Calculated properties

When C₁₈H₈S₄ in #14 is calculated with SevenNet-0+D3(BJ) (machine-learned potential), the unit-cell volume is 1343 Å³ and the number of atoms in the cell is 120. We ran DFT-r2SCAN on K2Ba4Sr2Cr2ZrTiRu4O24 in C2/m and found that its unit-cell volume is 1002 Å³ and its number of atoms in the cell is 80. We ran DFT (LDA) on ClScTe in #59 and found that its unit-cell volume is 159.2 Å³, its number of formula units Z is 2 and its volume per atom is 26.53 Å³. We ran WC on Ag₃BaMg₂ in #191 and found that its unit-cell volume is 140.0 Å³ and its number of atoms in the cell is 6.